At the DFT-r2SCAN level, ZnB2O4 (zinc metaborate) (C2/c) (calculated at 300 K) shows a 3rd-order/2nd-order force ratio in percent for thermal displacements with classical statistics of 11, a 100 × τ_4ph⁻¹/τ_total⁻¹ for heat-carrying modes of 15 and a percentage contribution of tunneling to thermal conductivity of 6.